Computed values

Compound  Space group  Method  Result
TeSe4  Cc  r2SCAN+rVV10  unit cell volume (20 atoms) 646.4 Å³; volume per atom 32.32 Å³
Pt4Ge  Cmmm  MACE-MPA-0 (machine-learned potential)  unit cell volume (10 atoms) 165.3 Å³
Ba4GeSiS8  Pmc2_1  r2SCAN+rVV10  unit cell volume 738.6 Å³; number of formula units Z 2; volume per atom 26.38 Å³
Ca3SiO  Imma  r2SCAN meta-GGA  unit cell volume (Z = 4) 417.8 Å³
Cs2ZnSiTe4  I-42m  HSE06 hybrid DFT  unit cell volume 606.0 Å³; number of atoms in the cell 16; volume per atom 37.88 Å³
W3Al5  Pmmm  MACE-MPA-0 (machine-learned potential)  unit cell volume 121.2 Å³; number of atoms in the cell 8
MgAu2PbSn2  R3m  DFT (PBEsol)  unit cell volume (hexagonal axes) 436.8 Å³; number of formula units Z 3
tetragonal strontium carbide  I4/mmm  r2SCAN meta-GGA  unit cell volume 114.8 Å³; number of atoms in the cell 6; volume per atom 19.13 Å³